formula & symmetry & system & functional & remark & theoretical bandgap [eV] \\
\hline
tetragonal YFeIrSi₂ & I-4m2, #119 & -1% biaxial strain parallel to (001) & HSE06 & - & 0.0 \\
monoclinic Ba₂CaNbS₆ & C2/m, #12 & under 2 GPa & HSE06 & - & 0.0 \\
monoclinic ZrTi₅C₆ & C2/m, #12 & - & r2SCAN & - & 0.0 \\
monoclinic Ba₂WO₃F₄ & Cc, #9 & - & HSE06 & - & 5.3 \\
AgMgHgAlO4 & P2/m & - & HSE06 & - & 2.4 \\
orthorhombic PbHg₂F₆ & Cmce, #64 & - & an optimally tuned hybrid with spin-orbit coupling & - & 4.0 \\
Si6GeC5 & P31m & +3% shear strain between [1-100] and [0001] & rMGGAC & doubtful: the run may have ended in a false, metastable or unconverged electronic or spin state & 2.0 \\
monoclinic Th₂PbC₂ & C2/c, #15 & - & r2SCAN & - & 0.0 \\
triclinic FeVMoO₇ & P-1, #2 & - & r2SCAN+U & - & 2.7 \\
monoclinic magnesium metavanadate & C2/c, #15 & - & HSE06 & - & 4.4 \\
tetragonal Sc₂TaAl₉ & P4/mmm, #123 & - & r2SCAN & - & 0.0 \\
tetragonal Pb₂ZrO₄ & I4/mmm, #139 & - & HSE06 & - & 2.8 \\
tetragonal MgSc₄Al₅ & P4/mmm, #123 & +1.5% biaxial strain parallel to (001) & HSE06 & - & 0.0 \\
triclinic C₁₆H₁₅ClN₂O₂S & P-1, #2 & - & HSE06 & - & 4.1 \\
orthorhombic TaV₂Si₆ (001) surface & C222, #21 & slab thickness = 19.2 Å & HSE06 & - & 0.0 \\
monoclinic Na₂Li₂TiS₂O₂ & C2/m, #12 & under 12 GPa & HSE06 & - & 0.9 \\